Simulation summary

compound; space group; theory; remark; direct optical absorption onset E_onset at 1 μm⁻¹ [eV]; calculated absorption onset relative to the band gap [eV]; direct optical absorption onset E_onset at 10 μm⁻¹ [eV]; direct-transition absorption coefficient α(589 nm) [per μm]; ideal solar cell efficiency η (thickness L = 0.5 μm, direct absorption) [%]
Tl3CrF6; P21/c; r²SCAN+U shifted to the HSE06 gap; -; 4.77; 0.33; 5.95; 0.00; 0.0
C12H12Cl6Cu2Zr; P21/m; r²SCAN+rVV10 shifted to the HSE06 gap; -; 3.19; 0.09; 3.25; 0.00; 2.9
C15H10CsNO5; P21; r²SCAN+rVV10 shifted to the HSE06 gap; -; 3.19; 0.08; 3.59; 0.00; 2.7
RbCdBrCl2; P4/mmm; r²SCAN+rVV10 shifted to the HSE06 gap; -; 3.47; 0.79; 5.34; 0.00; 1.0
Rb2NiF4; I4/mmm; r²SCAN+U shifted to the HSE06 gap; -; 6.37; 0.12; 6.44; 0.00; 0.0
CrH2F2; C2/m; r²SCAN+U+rVV10 shifted to the HSE06 gap; -; 4.74; 0.00; 6.83; 0.00; 0.0
SrWF5; C2/c; r²SCAN+U shifted to the HSE06 gap; -; 4.78; 1.63; 8.13; 0.00; 0.0
Ni2ScSbO6; R3; r²SCAN+U shifted to the HSE06 gap; -; 4.84; 0.38; 5.16; 0.00; 0.0
Sr3Nb2O8; R-3m; r²SCAN shifted to the HSE06 gap; -; 6.18; 0.35; 6.55; 0.00; 0.0
Ho2OSeF2; P63/m; r²SCAN shifted to the HSE06 gap; 4f levels left out; 4.19; 0.32; 4.36; 0.00; 0.0
Rb2KScBr6; C2/m; r²SCAN+rVV10 shifted to the HSE06 gap; -; 4.89; 0.12; 4.97; 0.00; 0.0
ordered Sc0.5Al0.5N; Pmc21; r²SCAN shifted to the HSE06 gap; -; 4.57; 0.34; 5.06; 0.00; 0.0
CaPb3Cl4F4; P4mm; r²SCAN shifted to the HSE06 gap; -; 5.19; 0.41; 5.52; 0.00; 0.0
CeNdO2Cl2; P4mm; r²SCAN+U shifted to the HSE06 gap; 4f levels left out; 5.23; 1.80; 7.32; 0.00; 0.0
cesium metaborate (CsBO2); R-3c; r²SCAN shifted to the HSE06 gap; -; 6.26; 0.75; 7.52; 0.00; 0.0
MgCoSiO4 olivine; -; r²SCAN+U shifted to the HSE06 gap; -; 5.18; 0.65; 6.27; 0.00; 0.0
Ca4Mg[B4O6(OH)6](CO3)2; C2/m; r²SCAN+rVV10 shifted to the HSE06 gap; -; 7.16; 0.42; 7.97; 0.00; 0.0
NaBaCeCl6; P-31c; r²SCAN+U shifted to the HSE06 gap; -; 6.30; 1.46; 7.90; 0.00; 0.0
Ca2MgS3; P-3m1; r²SCAN shifted to the HSE06 gap; -; 4.51; 0.94; 4.71; 0.00; 0.0
Ca2GaNbO6; C2/m; r²SCAN shifted to the HSE06 gap; -; 5.38; 0.32; 5.55; 0.00; 0.0
ZnBeTe2; I-42d; r²SCAN+rVV10 shifted to the HSE06 gap; -; 3.41; 0.63; 3.72; 0.00; 1.4
Mg2HfO4; C2/m; r²SCAN shifted to the HSE06 gap; -; 5.93; 0.44; 6.71; 0.00; 0.0
C12H32Cl2CuN4O8; P-1; r²SCAN+rVV10 shifted to the HSE06 gap; -; 4.86; 1.42; 4.90; 0.00; 0.0
K5TlF6; C2/m; r²SCAN shifted to the HSE06 gap with spin–orbit coupling; -; 5.74; 0.04; 5.74; 0.00; 0.0
Cs2KGaI4; P2/m; r²SCAN+rVV10 shifted to the HSE06 gap; -; 4.01; 0.22; 4.38; 0.00; 0.0
KVO2(SO4)·3H2O; P21; r²SCAN shifted to the HSE06 gap; -; 4.75; 0.07; 4.98; 0.00; 0.0
Rb3ErNb2O8; P-3m1; r²SCAN shifted to the HSE06 gap; 4f levels left out; 6.07; 0.10; 6.50; 0.00; 0.0
C19H14Cl2O2; P-1; r²SCAN+rVV10 shifted to the HSE06 gap; -; 4.46; 0.01; 4.56; 0.00; 0.0
Ba6Y2W3O18; R-3m; r²SCAN shifted to the HSE06 gap; -; 4.40; 0.29; 4.81; 0.00; 0.0
CsNdO2; P63/mmc; r²SCAN shifted to the HSE06 gap; 4f levels left out; 4.37; 0.12; 5.27; 0.00; 0.0
InPS4; P-1; r²SCAN+rVV10 shifted to the HSE06 gap; -; 3.03; 0.19; 3.47; 0.00; 3.9
KCaYBr6; P-31c; r²SCAN+rVV10 shifted to the HSE06 gap; -; 5.73; 0.07; 5.82; 0.00; 0.0